1. BiTi2O5 in P-1: r2SCAN+U+rVV10 heat of formation -2.73 eV atom⁻¹
2. C4H9NO2 in C2/c: r2SCAN+rVV10 electron effective mass m* 7.10 m_0
3. NaPb2PuO6 in R3: r2SCAN shifted to the HSE06 gap theoretical energy difference ΔE (absorption onset minus band gap) 0.13 eV, direct absorption onset at α = 10 μm⁻¹ 2.90 eV, direct contribution to the absorption coefficient at 589 nm 0.00 per μm, ideal solar cell efficiency for a 0.5 μm thick absorber with direct absorption only 11.3 %
4. AgCd2GaS4 in Pmn21, Ga 2p core level, reference: gallium, in space group 64: r²SCAN core-level binding energy referenced to the VBM 1116.63 eV, core-level shift 0.23 eV, initial-state core-level shift -0.86 eV, final-state part of the XPS binding energy shift 1.09 eV
5. Ca3CuGa2 in Pnma: r²SCAN plasma energy 2.46 eV, vF,rms 3.05 ×10⁵ m/s, product of resistivity and mean free path 27.1 ×10⁻¹⁶ Ω m², lowest plasma frequency ωp 1.89 eV, ħω_p (max) 3.31 eV, ρ0λ along the best axis 16.3 ×10⁻¹⁶ Ω m²
6. Sn(110)/ScTe(10-10) interface: r2SCAN+rVV10 work per unit area to separate the interface into two free surfaces 0.647 J/m^2, minimum atom–atom distance between film and substrate 3.00 Å, contact potential difference Φ(Sn) − Φ(ScTe) 0.944 eV
7. YRu2IrC in P4/mmm: r²SCAN heat of formation -0.30 eV atom⁻¹
8. Sc2MgCo in P4/mmm: r²SCAN magnetic moment 0.26 μB/atom
9. ordered ZnSe0.5S0.5 in I-42d: DD-RSH-CAM with spin-orbit coupling theoretical excess of the smallest direct bandgap over the fundamental bandgap at the DD-RSH-CAM level 0.00 eV
10. Li2RhO2F in P-3m1: HSE06+BSE lowest optically allowed excitonic transition energy 2.992 eV
11. TiNbMoCu in F-43m, (001)-plane biaxial strain: +0.5%: HSE minimum optical phonon frequency ω_min at the Γ point (imaginary modes negative) 174.0 cm-1
12. YCu2O4 in C2/c: TM (remark: doubtful: the cells may differ in a second way, such as a distortion that only some of them made, so their differences needn't come from the stated change) electronic DOS in a window of about ±0.4 eV centered on the Fermi energy 0.283 states/eV per atom, spin polarization around the Fermi energy 59.02 %, maximum local spin moment 0.310 μB